Computed values

[r2SCAN+DMFT at 600 K with a fixed double counting] chromium hafnium telluride (CrHfTe) in P4/nmm, no. 129, double counting: fixed, bands: r2scan, kelvin: 600: spectral weight on magnetic ions normalised to the total at the poorer edge of the DMFT energy gap, assigned 0 if there is no gap or a broad band sets it = 0.00 %, site-averaged persistent magnetic moment μ_Cr in DMFT = 2.38 μB